DFT results

BaNiCuP2 (space group I-4m2); DFT (r2SCAN); Ba-site V_zz: -4.04 ×10²¹ V/m²; (V_xx − V_yy)/V_zz at the Ba site: 0.00; magnitude of e²qQ/h at the Ba site: 23.1 MHz; highest Ba NQR frequency: 11.5 MHz; Ni-site V_zz: 1.19 ×10²¹ V/m²; (V_xx − V_yy)/V_zz at the Ni site: 0.00
tetragonal Ni2ThB2C (space group I4/mmm); DFT (r2SCAN); Th-site V_zz: 28.5 ×10²¹ V/m²; (V_xx − V_yy)/V_zz at the Th site: 0.00; magnitude of e²qQ/h at the Th site: 2146 MHz; highest Th NQR frequency: 644 MHz; Ni-site V_zz: 2.85 ×10²¹ V/m²; (V_xx − V_yy)/V_zz at the Ni site: 0.00
hexagonal Al2Co3Y (space group P6/mmm); DFT (r2SCAN); Al-site V_zz: 3.25 ×10²¹ V/m²; (V_xx − V_yy)/V_zz at the Al site: 0.86; magnitude of e²qQ/h at the Al site: 11.5 MHz; highest Al NQR frequency: 3.12 MHz
tetragonal Zn2Ir4ZrMg (space group P4/mmm); DFT (r2SCAN); Mg-site V_zz: 0.14 ×10²¹ V/m²; (V_xx − V_yy)/V_zz at the Mg site: 0.00; magnitude of e²qQ/h at the Mg site: 0.690 MHz; highest Mg NQR frequency: 0.207 MHz; Zr-site V_zz: -0.21 ×10²¹ V/m²; (V_xx − V_yy)/V_zz at the Zr site: 0.00
La2NiIrGe4 (space group Amm2); DFT (r2SCAN); Ni-site V_zz: -1.90 ×10²¹ V/m²; (V_xx − V_yy)/V_zz at the Ni site: 0.81; magnitude of e²qQ/h at the Ni site: 7.46 MHz; highest Ni NQR frequency: 4.12 MHz
MgPdSi2 (space group P21/m); DFT (r2SCAN); Mg-site V_zz: 0.93 ×10²¹ V/m²; (V_xx − V_yy)/V_zz at the Mg site: 0.27; magnitude of e²qQ/h at the Mg site: 4.47 MHz; highest Mg NQR frequency: 1.32 MHz; Pd-site V_zz: -9.30 ×10²¹ V/m²; (V_xx − V_yy)/V_zz at the Pd site: 0.11
tetragonal IrNiLaGe2 (space group I-4m2); DFT (r2SCAN); La-site V_zz: -5.01 ×10²¹ V/m²; (V_xx − V_yy)/V_zz at the La site: 0.00; magnitude of e²qQ/h at the La site: 24.9 MHz; highest La NQR frequency: 5.34 MHz; Ni-site V_zz: -4.11 ×10²¹ V/m²; (V_xx − V_yy)/V_zz at the Ni site: 0.00
monoclinic SnFeSc2Si (space group C2/m); DFT (r2SCAN); Fe-site V_zz: -3.19 ×10²¹ V/m²; (V_xx − V_yy)/V_zz at the Fe site: 0.48; Sn-site V_zz: 14.9 ×10²¹ V/m²; (V_xx − V_yy)/V_zz at the Sn site: 0.17; Si-site V_zz: 2.84 ×10²¹ V/m²; (V_xx − V_yy)/V_zz at the Si site: 0.99
monoclinic GaSc6Te5 (space group C2/m); r2SCAN+rVV10; Ga-site V_zz: -0.38 ×10²¹ V/m²; (V_xx − V_yy)/V_zz at the Ga site: 0.04; magnitude of e²qQ/h at the Ga site: 1.58 MHz; highest Ga NQR frequency: 0.789 MHz
hexagonal FeTi6Sb2 (space group P-62m); DFT (r2SCAN); Fe-site V_zz: 7.91 ×10²¹ V/m²; (V_xx − V_yy)/V_zz at the Fe site: 0.00; Sb-site V_zz: 6.34 ×10²¹ V/m²; (V_xx − V_yy)/V_zz at the Sb site: 0.00; magnitude of e²qQ/h at the Sb site: 83.2 MHz; highest Sb NQR frequency: 25.0 MHz
hexagonal ZnPt3Sr2 (space group P6_3/mmc); DFT (r2SCAN); Sr-site V_zz: -0.47 ×10²¹ V/m²; (V_xx − V_yy)/V_zz at the Sr site: 0.00; magnitude of e²qQ/h at the Sr site: 3.43 MHz; highest Sr NQR frequency: 0.572 MHz; Zn-site V_zz: -7.32 ×10²¹ V/m²; (V_xx − V_yy)/V_zz at the Zn site: 0.00
monoclinic Sn2Ru2YLa (space group Cm); DFT (r2SCAN); La-site V_zz: 16.9 ×10²¹ V/m²; (V_xx − V_yy)/V_zz at the La site: 0.49; magnitude of e²qQ/h at the La site: 84.2 MHz; highest La NQR frequency: 17.6 MHz; Y-site V_zz: -4.98 ×10²¹ V/m²; (V_xx − V_yy)/V_zz at the Y site: 0.59
orthorhombic PdP2O6 (space group Pmna); DFT (r2SCAN); P-site V_zz: -6.12 ×10²¹ V/m²; (V_xx − V_yy)/V_zz at the P site: 0.84
tetragonal FeScGe (space group P4/nmm); DFT (r2SCAN); Sc-site V_zz: -0.23 ×10²¹ V/m²; (V_xx − V_yy)/V_zz at the Sc site: 0.00; magnitude of e²qQ/h at the Sc site: 1.20 MHz; highest Sc NQR frequency: 0.257 MHz; Fe-site V_zz: 1.37 ×10²¹ V/m²; (V_xx − V_yy)/V_zz at the Fe site: 0.10
tetragonal Mg2NH (space group I4_1/amd); DFT (r2SCAN); Mg-site V_zz: -3.49 ×10²¹ V/m²; (V_xx − V_yy)/V_zz at the Mg site: 0.65; magnitude of e²qQ/h at the Mg site: 16.8 MHz; highest Mg NQR frequency: 4.71 MHz; N-site V_zz: -0.42 ×10²¹ V/m²; (V_xx − V_yy)/V_zz at the N site: 0.00
orthorhombic BiAlBa2Sb (space group Pmmn); r2SCAN+rVV10; Sb-site V_zz: 16.8 ×10²¹ V/m²; (V_xx − V_yy)/V_zz at the Sb site: 0.63; magnitude of e²qQ/h at the Sb site: 220 MHz; highest Sb NQR frequency: 61.9 MHz
orthorhombic ScCa2Se3 (space group Fddd); DFT (r2SCAN); Sc-site V_zz: 0.24 ×10²¹ V/m²; (V_xx − V_yy)/V_zz at the Sc site: 0.55; magnitude of e²qQ/h at the Sc site: 1.28 MHz; highest Sc NQR frequency: 0.266 MHz
tetragonal Zn2AgV (space group P4/mmm); DFT (r2SCAN); V-site V_zz: -0.28 ×10²¹ V/m²; (V_xx − V_yy)/V_zz at the V site: 0.00; magnitude of e²qQ/h at the V site: 0.358 MHz; highest V NQR frequency: 0.077 MHz; Ag-site V_zz: 4.88 ×10²¹ V/m²; (V_xx − V_yy)/V_zz at the Ag site: 0.00
orthorhombic GaRh2Zr2 (space group Immm); DFT (r2SCAN); Zr-site V_zz: 1.73 ×10²¹ V/m²; (V_xx − V_yy)/V_zz at the Zr site: 0.86; magnitude of e²qQ/h at the Zr site: 7.35 MHz; highest Zr NQR frequency: 1.99 MHz; Rh-site V_zz: 12.4 ×10²¹ V/m²; (V_xx − V_yy)/V_zz at the Rh site: 0.45
orthorhombic In2PdBa (space group Cmcm); DFT (r2SCAN); Ba-site V_zz: 9.93 ×10²¹ V/m²; (V_xx − V_yy)/V_zz at the Ba site: 0.56; magnitude of e²qQ/h at the Ba site: 56.6 MHz; highest Ba NQR frequency: 29.8 MHz; Pd-site V_zz: 7.67 ×10²¹ V/m²; (V_xx − V_yy)/V_zz at the Pd site: 0.17
monoclinic ScLa2Tl3Se6 (space group C2/m); r2SCAN+rVV10; La-site V_zz: 4.51 ×10²¹ V/m²; (V_xx − V_yy)/V_zz at the La site: 0.27; magnitude of e²qQ/h at the La site: 22.5 MHz; highest La NQR frequency: 4.78 MHz; Sc-site V_zz: 0.74 ×10²¹ V/m²; (V_xx − V_yy)/V_zz at the Sc site: 0.24
Cr3GeC (space group Cmcm); DFT (r2SCAN); Ge-site V_zz: 10.5 ×10²¹ V/m²; (V_xx − V_yy)/V_zz at the Ge site: 0.03; magnitude of e²qQ/h at the Ge site: 49.9 MHz; highest Ge NQR frequency: 8.32 MHz; C-site V_zz: 0.35 ×10²¹ V/m²; (V_xx − V_yy)/V_zz at the C site: 0.04
monoclinic Ga2CdBr6 (space group C2/c); r2SCAN+rVV10; Cd-site V_zz: -10.4 ×10²¹ V/m²; (V_xx − V_yy)/V_zz at the Cd site: 0.32; Ga-site V_zz: -10.5 ×10²¹ V/m²; (V_xx − V_yy)/V_zz at the Ga site: 0.52; magnitude of e²qQ/h at the Ga site: 43.4 MHz; highest Ga NQR frequency: 22.7 MHz
La2Y2O (space group P4/mmm); r2SCAN+rVV10; La-site V_zz: -15.5 ×10²¹ V/m²; (V_xx − V_yy)/V_zz at the La site: 0.17; magnitude of e²qQ/h at the La site: 77.1 MHz; highest La NQR frequency: 16.5 MHz; O-site V_zz: -2.42 ×10²¹ V/m²; (V_xx − V_yy)/V_zz at the O site: 0.00